Simulation summary

Q: What does PET-OMat-S (machine-learned potential) give for the neutral palladium vacancy (next to 4 Al and 8 Pd) in MoPd6Al [No. 123] (32-atom cell, from the pure elements)?
A: The E_f is 1.7 eV.

Task: estimate the DFT-r2SCAN result for V12RhGe3 [No. 47].
Answer: orbital-resolved DOS at EF for V 3d (eV⁻¹ per V atom) 1.14, orbital-resolved DOS at EF for Rh 4d (eV⁻¹ per Rh atom) 0.36, orbital-resolved DOS at EF for Ge 4s (eV⁻¹ per Ge atom) 0.015 and orbital-resolved DOS at EF for Ge 4p (eV⁻¹ per Ge atom) 0.14